Computed values

With PET-OMAD-S (machine-learned potential), we obtain for BaSrAl8 (space group C2/m) a unit cell volume (20 atoms) of 446.9 Å³ and a volume per atom of 22.35 Å³.
Calculations on lead bromide (PbBr2) (space group P42/mnm, no. 136) with PET-MAD-S 1.6 (machine-learned potential) yield a unit cell volume (Z = 2) of 231.8 Å³.
Calculations on CaThF4 (space group P4/mmm, no. 123) with r2SCAN yield a unit cell volume (6 atoms) of 87.30 Å³.
With r2SCAN+rVV10, we obtain for Y5SiS4 (space group I4/m, no. 87) a volume of the conventional unit cell (Z = 2) of 435.6 Å³.